SrCaS₂ in No. 123 by r2SCAN meta-GGA => unit-cell volume 101.9 Å³, number of formula units Z 1